Simulation summary

Cs<sub>2</sub>Mo<sub>3</sub>O<sub>12</sub>Te (P6<sub>3</sub>, hexagonal) | r2SCAN meta-GGA | maximum e<sub>33</sub> over all directions 0.83 C/m² | maximum longitudinal piezoelectric coefficient d<sub>33</sub>* 23.4 pC/N | maximum shear piezoelectric charge constant 37.1 pC/N | hydrostatic charge coefficient d<sub>h</sub> (absolute value) 13.9 pC/N | longitudinal piezoelectric g constant maximised over direction 223 mV m/N | (k_t²)_max 14.8 %
La3SiO2N3 (Fmm2) | r2SCAN meta-GGA | maximum e<sub>33</sub> over all directions 2.27 C/m² | maximum longitudinal piezoelectric coefficient d<sub>33</sub>* 10.1 pC/N | maximum shear piezoelectric charge constant 19.4 pC/N | hydrostatic charge coefficient d<sub>h</sub> (absolute value) 9.1 pC/N | longitudinal piezoelectric g constant maximised over direction 22.8 mV m/N | (k_t²)_max 4.6 %
NH4LiBeF4 (Pna21) | r2SCAN meta-GGA | maximum e<sub>33</sub> over all directions 0.35 C/m² | maximum longitudinal piezoelectric coefficient d<sub>33</sub>* 9.7 pC/N | maximum shear piezoelectric charge constant 17.7 pC/N | hydrostatic charge coefficient d<sub>h</sub> (absolute value) 6.2 pC/N | longitudinal piezoelectric g constant maximised over direction 182 mV m/N | (k_t²)_max 4.4 %
aluminogermanate sodalite Al<sub>3</sub>Li<sub>4</sub>Ge<sub>3</sub>O<sub>12</sub>I | r2SCAN meta-GGA | maximum e<sub>33</sub> over all directions 0.19 C/m² | maximum longitudinal piezoelectric coefficient d<sub>33</sub>* 2.4 pC/N | maximum shear piezoelectric charge constant 4.2 pC/N | hydrostatic charge coefficient d<sub>h</sub> (absolute value) 0.0 pC/N | longitudinal piezoelectric g constant maximised over direction 49.6 mV m/N | (k_t²)_max 0.7 %
silver sulphate (Ag<sub>2</sub>SO<sub>4</sub>) (I-42m, tetragonal) | r2SCAN meta-GGA | maximum e<sub>33</sub> over all directions 0.06 C/m² | maximum longitudinal piezoelectric coefficient d<sub>33</sub>* 6.0 pC/N | maximum shear piezoelectric charge constant 20.9 pC/N | hydrostatic charge coefficient d<sub>h</sub> (absolute value) 0.0 pC/N | longitudinal piezoelectric g constant maximised over direction 68.1 mV m/N | (k_t²)_max 0.0 %
Ge2Ta2O8(SO4) (Cc) | r2SCAN meta-GGA | maximum e<sub>33</sub> over all directions 0.47 C/m² | maximum longitudinal piezoelectric coefficient d<sub>33</sub>* 4.7 pC/N | maximum shear piezoelectric charge constant 10.2 pC/N | longitudinal piezoelectric g constant maximised over direction 51.8 mV m/N | (k_t²)_max 1.9 % | largest effective transverse piezoelectric coefficient of a clamped film 0.35 C/m²
thallium tantalum selenide (Tl<sub>3</sub>TaSe<sub>4</sub>) (I-43m, cubic) | r²SCAN+rVV10 and r²SCAN | maximum e<sub>33</sub> over all directions 0.53 C/m² | hydrostatic charge coefficient d<sub>h</sub> (absolute value) 0.0 pC/N | longitudinal piezoelectric g constant maximised over direction 328 mV m/N | (k_t²)_max 5.5 % | largest effective transverse piezoelectric coefficient of a clamped film 0.87 C/m² | maximum thin-film energy harvesting figure of merit 4.4 GPa
ordered Mg<sub>0.5</sub>Hg<sub>0.5</sub>Te (I-42d, tetragonal) | r²SCAN+rVV10 and r²SCAN | maximum e<sub>33</sub> over all directions 0.12 C/m² | maximum longitudinal piezoelectric coefficient d<sub>33</sub>* 3.1 pC/N | maximum shear piezoelectric charge constant 6.0 pC/N | hydrostatic charge coefficient d<sub>h</sub> (absolute value) 0.0 pC/N | longitudinal piezoelectric g constant maximised over direction 27.4 mV m/N | (k_t²)_max 0.2 %
SrBiO2(NO3) (Cm) | r2SCAN meta-GGA | maximum e<sub>33</sub> over all directions 0.21 C/m² | maximum longitudinal piezoelectric coefficient d<sub>33</sub>* 2.2 pC/N | maximum shear piezoelectric charge constant 4.2 pC/N | hydrostatic charge coefficient d<sub>h</sub> (absolute value) 2.3 pC/N | longitudinal piezoelectric g constant maximised over direction 25.0 mV m/N | (k_t²)_max 0.6 %
SrGa2As2O7 (R32) | r2SCAN meta-GGA | maximum e<sub>33</sub> over all directions 0.13 C/m² | maximum longitudinal piezoelectric coefficient d<sub>33</sub>* 2.0 pC/N | maximum shear piezoelectric charge constant 4.1 pC/N | hydrostatic charge coefficient d<sub>h</sub> (absolute value) 0.0 pC/N | longitudinal piezoelectric g constant maximised over direction 19.9 mV m/N | (k_t²)_max 0.1 %
In2AlAs3 (I-4m2) | r²SCAN+rVV10 and r²SCAN | maximum e<sub>33</sub> over all directions 0.05 C/m² | maximum longitudinal piezoelectric coefficient d<sub>33</sub>* 0.6 pC/N | maximum shear piezoelectric charge constant 1.2 pC/N | hydrostatic charge coefficient d<sub>h</sub> (absolute value) 0.0 pC/N | longitudinal piezoelectric g constant maximised over direction 5.2 mV m/N | (k_t²)_max 0.0 %
Co<sub>3</sub>Zn<sub>2</sub>O<sub>8</sub> (P6<sub>3</sub>mc, hexagonal) | r²SCAN+U and HSE06 | maximum e<sub>33</sub> over all directions 0.12 C/m² | maximum longitudinal piezoelectric coefficient d<sub>33</sub>* 0.4 pC/N | maximum shear piezoelectric charge constant 0.9 pC/N | hydrostatic charge coefficient d<sub>h</sub> (absolute value) 0.8 pC/N | longitudinal piezoelectric g constant maximised over direction 5.3 mV m/N | (k_t²)_max 0.1 %
Sr<sub>3</sub>GeO<sub>5</sub> (P-43m, cubic) | r2SCAN meta-GGA | maximum e<sub>33</sub> over all directions 0.85 C/m² | maximum longitudinal piezoelectric coefficient d<sub>33</sub>* 8.7 pC/N | maximum shear piezoelectric charge constant 15.2 pC/N | hydrostatic charge coefficient d<sub>h</sub> (absolute value) 0.0 pC/N | longitudinal piezoelectric g constant maximised over direction 84.0 mV m/N | (k_t²)_max 4.7 %
scandium dihydrogen phosphate (Sc(H<sub>2</sub>PO<sub>4</sub>)<sub>3</sub>) (R3c, rhombohedral) | r2SCAN meta-GGA | maximum e<sub>33</sub> over all directions 0.49 C/m² | maximum longitudinal piezoelectric coefficient d<sub>33</sub>* 7.7 pC/N | maximum shear piezoelectric charge constant 8.8 pC/N | hydrostatic charge coefficient d<sub>h</sub> (absolute value) 1.7 pC/N | longitudinal piezoelectric g constant maximised over direction 162 mV m/N | (k_t²)_max 5.3 %
ordered LiTa<sub>0.5</sub>Nb<sub>0.5</sub>O<sub>3</sub> (R3, rhombohedral) | r2SCAN meta-GGA | maximum e<sub>33</sub> over all directions 4.55 C/m² | maximum longitudinal piezoelectric coefficient d<sub>33</sub>* 29.1 pC/N | maximum shear piezoelectric charge constant 57.9 pC/N | hydrostatic charge coefficient d<sub>h</sub> (absolute value) 5.4 pC/N | longitudinal piezoelectric g constant maximised over direction 57.5 mV m/N | (k_t²)_max 22.2 %
Sr(OH)2·H2O (Pmc21) | r²SCAN+rVV10 and r²SCAN | maximum e<sub>33</sub> over all directions 0.20 C/m² | maximum longitudinal piezoelectric coefficient d<sub>33</sub>* 6.8 pC/N | maximum shear piezoelectric charge constant 16.0 pC/N | hydrostatic charge coefficient d<sub>h</sub> (absolute value) 1.0 pC/N | longitudinal piezoelectric g constant maximised over direction 110 mV m/N | (k_t²)_max 0.9 %
CrAlInF<sub>6</sub> (C2, monoclinic) | r²SCAN+U and HSE06 | maximum e<sub>33</sub> over all directions 0.30 C/m² | maximum longitudinal piezoelectric coefficient d<sub>33</sub>* 8.7 pC/N | maximum shear piezoelectric charge constant 18.7 pC/N | hydrostatic charge coefficient d<sub>h</sub> (absolute value) 7.4 pC/N | longitudinal piezoelectric g constant maximised over direction 112 mV m/N | (k_t²)_max 2.0 %
MgCaSrAs<sub>2</sub> (Cmc2<sub>1</sub>, orthorhombic) | r²SCAN+rVV10 and r²SCAN | maximum e<sub>33</sub> over all directions 0.83 C/m² | maximum longitudinal piezoelectric coefficient d<sub>33</sub>* 25.9 pC/N | maximum shear piezoelectric charge constant 33.4 pC/N | hydrostatic charge coefficient d<sub>h</sub> (absolute value) 10.3 pC/N | longitudinal piezoelectric g constant maximised over direction 144 mV m/N | (k_t²)_max 8.3 %
Pr<sub>3</sub>Sb<sub>5</sub>O<sub>12</sub> (I-43m, cubic) | r2SCAN meta-GGA | maximum e<sub>33</sub> over all directions 0.30 C/m² | maximum longitudinal piezoelectric coefficient d<sub>33</sub>* 3.9 pC/N | maximum shear piezoelectric charge constant 6.8 pC/N | hydrostatic charge coefficient d<sub>h</sub> (absolute value) 0.0 pC/N | longitudinal piezoelectric g constant maximised over direction 21.9 mV m/N | (k_t²)_max 0.4 %